Calculated properties

* tetragonal Sr2Au4Sn3Bi in P-4m2: r2SCAN unscreened Drude plasma frequency ħω_p 4.33 eV, minimum unscreened plasma energy over polarizations 3.61 eV, lowest plasmon energy 11.59 eV, −Re(ε)/Im(ε) at a wavelength of 633 nm 0.34, solar absorptivity of the opaque material 38 %, light transmittance τ_v of a 10 nm layer 33 %
* MgSiAs2(110) on a ZnSiAs2(110) substrate: r²SCAN+rVV10 with dielectric-dependent hybrid r²SCAN band edges (remark: this method missed its lab check) valence-band offset (MgSiAs2 minus ZnSiAs2) -0.47 eV, conduction-band offset (MgSiAs2 minus ZnSiAs2) -0.27 eV